Computed values

With r2SCAN+rVV10, we obtain for P63/mmc AuSn(10-10) on Pnma SrHfO3(010) (remark: this method failed a lab check: work of separation) a W_sep of 0.795 J/m2.
Calculations on CaScS2 [R-3m] with r2SCAN yield a first-neighbor distance r(Sc–S) of 2.64 Å and a first-neighbor distance r(Ca–S) of 2.78 Å.
With r2SCAN shifted to the HSE06 gap, we obtain for InTa(PO4)2 [C2/m, #12] a zero-frequency electronic refractive index of 1.81, an optical permittivity ε_opt of 3.29, a 589 nm refractive index of 1.86, a Δn(λ → ∞) of 0.041, a birefringence at a wavelength of 589 nm of 0.049 and an Abbe coefficient of 24.
With r2SCAN+rVV10, we obtain for Hg2IrBr8 [C2/m, #12] a heat of formation of -0.41 eV per atom.
With HSE06, we obtain for trirutile LiV2F6 a calculated energy gap for one spin direction of 9.59 eV.
Calculations on MgTaPtAu [P4mm, #99] with LAK yield a calculated E_gap of 0.00 eV.
Calculations on Zn4Al [C2/m, #12] with HSE06 yield a calculated E_gap of 0.00 eV.
With r2SCAN, we obtain for CaHf7S12 [C2, #5] a bulk modulus K of 79 GPa.
Calculations on Ca3AsBrCl2 [P4/mmm, #123] with vdW-DF2 yield a lowest zone-center optical phonon frequency (negative if imaginary) of 30.02 cm⁻¹.
Calculations on AlB2-type NbB2 [P6/mmm] with PBEsol (remark: without LO-TO splitting) yield a highest phonon wavenumber at q = 0 (without LO–TO splitting) of 809 cm⁻¹.
Calculations on BaInGeH [P3m1, #156] with HISS yield a lowest zone-center optical phonon frequency (negative if imaginary) of 89.52 cm⁻¹.
With HSE06, we obtain for UHg2 [P6/mmm, #191] a calculated E_gap of 0.00 eV.